Simulation summary

- triiron boride in Pnma, +1% biaxial strain in the (010) plane: DFT (r2SCAN) (remark: doubtful) E_strained − E_unstrained 2.043 meV atom⁻¹, direction-averaged in-plane stress σip (positive for tension) 3.281 GPa